Fe4Ga3Ge [R3]
functional: DFT (r2SCAN)
remark: another spin order may be lower
total magnetic moment: 8.21 μB per formula unit

LaSc4GeN3 [Cmcm]
functional: DFT (r2SCAN)
remark: the magnetic order is undecided
net moment per formula unit: 1.23 μB